First-principles data

Task: estimate the r²SCAN+rVV10 with HSE06 band edges result for the S vacancy (V_S) in Cd3Hg2S4Se (I-4m2) (site 4f at 0 0.5 0.65, in the growth that favours it most) (remark: further charges may be stable).
Answer: formation energy (charge +2, Fermi level at VBM) 0.27 eV and formation energy (charge 0, Fermi level at VBM) 1.16 eV

Q: What does r²SCAN with HSE06 band edges give for a Tb atom occupying a Zn lattice site (Tb_Zn) in GeP4SiZn2 (I-4) (site 2c at 0 0.5 0.25, in the growth that favours it most)?
A: The formation energy (charge +1, Fermi level at VBM) is 1.43 eV, the formation energy (charge 0, Fermi level at VBM) is 3.13 eV, the formation energy (charge -1, Fermi level at VBM) is 5.32 eV and the formation energy (charge -2, Fermi level at VBM) is 7.73 eV.

Task: estimate the r²SCAN with HSE06 band edges result for Cu in an interstitial position (Cu_i) in zinc blende BP (in the growth that favours it most).
Answer: formation energy (charge +1, Fermi level at VBM) 3.02 eV and formation energy (charge 0, Fermi level at VBM) 4.93 eV

Task: estimate the r²SCAN with HSE06 band edges result for P on Si's site in Ba4MgSi2N6 (Fddd) (in the growth that favours it most).
Answer: formation energy (charge +1, Fermi level at VBM) -1.67 eV, formation energy (charge 0, Fermi level at VBM) 0.87 eV and formation energy (charge -1, Fermi level at VBM) 4.22 eV

Q: What does r²SCAN with HSE06 band edges give for Ir on the Ga site (Ir_Ga) in BiGaIr2S6 (P2_1/m) (in the growth that favours it most) (remark: further charges may be stable)?
A: The formation energy (charge +1, Fermi level at VBM) is 1.49 eV, the formation energy (charge 0, Fermi level at VBM) is 1.87 eV, the formation energy (charge -1, Fermi level at VBM) is 3.35 eV, the formation energy (charge -2, Fermi level at VBM) is 4.40 eV, the formation energy (charge -3, Fermi level at VBM) is 5.73 eV and the formation energy (charge -4, Fermi level at VBM) is 7.21 eV.

Task: estimate the r²SCAN with HSE06 band edges result for Zn vacancy in Hg2CdZnS4 (I-42m) (in the growth that favours it most).
Answer: formation energy (charge +4, Fermi level at VBM) 0.02 eV, formation energy (charge +3, Fermi level at VBM) 0.46 eV, formation energy (charge +2, Fermi level at VBM) 0.59 eV, formation energy (charge +1, Fermi level at VBM) 1.37 eV, formation energy (charge 0, Fermi level at VBM) 1.70 eV and formation energy (charge -1, Fermi level at VBM) 2.98 eV

Task: estimate the r²SCAN with HSE06 band edges result for the O vacancy (V_O) in BaGaNdO4 (P2_12_12_1) (site 4a at 0.24 0.45 0.3, in the growth that favours it most) (remark: further charges may be stable).
Answer: formation energy (charge +2, Fermi level at VBM) -5.17 eV, formation energy (charge +1, Fermi level at VBM) -1.69 eV and formation energy (charge 0, Fermi level at VBM) 1.21 eV

Q: What does r²SCAN with HSE06 band edges give for a Ni atom occupying a Ge lattice site (Ni_Ge) in GeNa4O4 (P-1) (in the growth that favours it most)?
A: The formation energy (charge +2, Fermi level at VBM) is -0.63 eV, the formation energy (charge +1, Fermi level at VBM) is -0.85 eV, the formation energy (charge -1, Fermi level at VBM) is 2.97 eV and the formation energy (charge -2, Fermi level at VBM) is 8.25 eV.

Q: What does r²SCAN with HSE06 band edges give for an O atom occupying a F lattice site (O_F) in F4InSc (C2/c) (site 8f at 0.21 0.46 0.69, in the growth that favours it most)?
A: The formation energy (charge +1, Fermi level at VBM) is 0.80 eV and the formation energy (charge -1, Fermi level at VBM) is 1.99 eV.

Task: estimate the r²SCAN with HSE06 band edges result for a N self-interstitial (N_i) in CN2O2Sm2 (P-3m1) (in the growth that favours it most) (remark: further charges may be stable).
Answer: formation energy (charge +3, Fermi level at VBM) 2.31 eV, formation energy (charge +2, Fermi level at VBM) 2.63 eV, formation energy (charge +1, Fermi level at VBM) 3.69 eV, formation energy (charge 0, Fermi level at VBM) 4.90 eV, formation energy (charge -1, Fermi level at VBM) 7.13 eV and formation energy (charge -2, Fermi level at VBM) 10.33 eV

Q: What does r²SCAN with HSE06 band edges give for a La atom occupying a Ta lattice site (La_Ta) in B-O5Ta2 (in the growth that favours it most)?
A: The formation energy (charge +2, Fermi level at VBM) is 2.75 eV, the formation energy (charge +1, Fermi level at VBM) is 4.36 eV, the formation energy (charge 0, Fermi level at VBM) is 5.05 eV and the formation energy (charge -1, Fermi level at VBM) is 6.98 eV.

Q: What does r²SCAN with HSE06 band edges give for the Si vacancy (V_Si) in orthorhombic Ca2Si (in the growth that favours it most) (remark: further charges may be stable)?
A: The formation energy (charge +3, Fermi level at VBM) is 0.21 eV, the formation energy (charge +2, Fermi level at VBM) is -0.11 eV, the formation energy (charge +1, Fermi level at VBM) is 0.30 eV and the formation energy (charge 0, Fermi level at VBM) is 1.01 eV.

Task: estimate the r²SCAN+rVV10 with HSE06 band edges result for N on Se's site in Cu2CdGeTeSe3 (Cm) (site 2a at 0.89 0 0.75, in the growth that favours it most).
Answer: formation energy (charge 0, Fermi level at VBM) 2.83 eV and formation energy (charge -1, Fermi level at VBM) 2.87 eV

Task: estimate the r²SCAN with HSE06 band edges result for a Tm self-interstitial (Tm_i) in O7Ti2Tm2 (Fd-3m) (in the growth that favours it most) (remark: further charges may be stable).
Answer: formation energy (charge +3, Fermi level at VBM) -4.92 eV

Q: What does r²SCAN+rVV10 with HSE06 band edges give for a Zr self-interstitial (Zr_i) in 1T-Se2Zr (P-3m1) (in the growth that favours it most) (remark: further charges may be stable)?
A: The formation energy (charge +4, Fermi level at VBM) is -3.47 eV, the formation energy (charge +3, Fermi level at VBM) is -2.65 eV, the formation energy (charge +2, Fermi level at VBM) is -1.76 eV, the formation energy (charge +1, Fermi level at VBM) is -0.83 eV and the formation energy (charge 0, Fermi level at VBM) is 0.12 eV.

Q: What does r²SCAN+rVV10 with HSE06 band edges give for a Mg atom occupying an Al lattice site (Mg_Al) in ordered Ga0.875Al0.125Sb (F-43m) (in the growth that favours it most)?
A: The formation energy (charge 0, Fermi level at VBM) is 0.81 eV and the formation energy (charge -1, Fermi level at VBM) is 0.83 eV.